First-principles data

SrGeTeO<sub>6</sub> in P312, #149 | r²SCAN | volume of the conventional unit cell (Z = 1): 121.4 Å³